Computed values

Mg2UNb3N6 (magnesium uranium niobium nitride) [C2/m] by HSE06 -> calculated band-gap energy 0.00 eV